Calculated properties

Q: What does GGA-PBEsol give for ZnBeSeTe (P3m1)?
A: The unit cell volume is 268.0 Å³ and the number of formula units Z is 3.